Benchmark for Cs2NpO4 (I4/mmm)

Formation energy: calculated: r2SCAN+U -2.649 eV/atom; r2SCAN -2.701 eV/atom; r2SCAN+rVV10 -2.748 eV/atom | measured: -1788.1 kJ/mol, or -2.6475 eV/atom (formation enthalpy, 298.15 K)